Calculated properties

Crystal	Space group	Case	Theory	Remark	Result
Ti₄Ag₂O₉	C2/m, no. 12	-	r2SCAN meta-GGA	-	highest LO frequency of the IR-active modes 1001 cm-1
Cs5PtBi2	R-3m	-	r²SCAN+rVV10	-	5p orbital population per Cs atom (occupied states) 6.0; Cs 5p-band center vs. E_F (occupied states) -10.21 eV; 5d orbital population per Pt atom (occupied states) 9.3; Pt 5d-band center vs. E_F (occupied states) -1.94 eV; 6s orbital population per Bi atom (occupied states) 1.8; Bi 6s-band center vs. E_F (occupied states) -9.97 eV
WYSrNaO₆	P2₁, no. 4	-	r2SCAN meta-GGA	-	magnetic moment 0.00 μB per atom
Cu₂Li₂PoO₆	C2/m, no. 12	-	r2SCAN meta-GGA	-	m_e*[010] 0.63 m_0; out-of-plane (⊥ ab) electron effective mass m* 0.83 m_0; electron effective mass along a 1.9 m_0
hafnium disulfide (HfS₂)	P2₁/m, no. 11	(100) slab, top layer 2 S, then Hf, from the bulk band edges	r2SCAN meta-GGA	-	surface IP 6.19 eV
V₂GaCl₆	C2/m, no. 12	-	r²SCAN+U+rVV10	-	ΔE_hull 99 meV per atom; density 3.16 g cm⁻³
As₂Te	P3̄m1, no. 164	-	r²SCAN+rVV10	metallic, and in good metals electrons carry most of the heat	K/μ 1.49; longitudinal acoustic velocity 3.55 km/s; shear-wave speed c_s 2.11 km/s; average speed of sound 2.34 km/s; θ_Debye 238 K; minimum lattice thermal conductivity κ_min 0.51 W/(m·K)
NiTl₂Cl₅	I4mm, no. 107	-	HISS	-	maximum atom-resolved spin moment 1.022 Bohr magnetons
TaZr₄ScSi₄	P4/m, no. 83	-	MS1	-	D(E) averaged from about 0.2 eV below to about 0.2 eV above E_F 0.738 states/eV per atom
TaV5C4	C2/m	-	r2SCAN meta-GGA	-	shear modulus 121 GPa; modulus of elasticity in tension 312 GPa; Poisson's coefficient ν 0.29; density 7.43 g cm⁻³; B 243 GPa; universal anisotropy index A^U 1.2
Ti2NbB6	P6/mmm	-	r2SCAN meta-GGA	-	mean atomic volume 8.8 A^3/atom
Na2SnSe3	P21/c	(100) surface	r2SCAN meta-GGA	-	surface IP 4.87 eV
P-31m CdAs2O6(10-11) on F-43m GaAs(110)	-	-	r²SCAN+rVV10 with HSE06 band edges	-	barrier height for holes going from CdAs₂O₆ to GaAs -2.73 eV; barrier height for electrons going from GaAs to CdAs₂O₆ 0.18 eV
Cu(ClO₄)₂·8H₂O	P2₁/c, no. 14	-	r²SCAN+rVV10	-	magnetic moment 0.03 μB per atom
amorphous C57H25Si18 at 2.700 g/cm³	-	-	r²SCAN+rVV10	a learned potential made the glass; the glass is under strong stress	minimum thermal conductivity κ_min at 300 K from the Cahill model 1.9 W/(m·K); Cahill-Pohl minimum thermal conductivity at high temperature 3.5 W/(m·K); longitudinal speed of sound 11.2 km/s; transverse sound velocity v_t 6.35 km/s
CuYOSe	P4/nmm, no. 129	(100) slab, slab thickness = 3.8 Å	mBEEF	-	surface IP 4.37 eV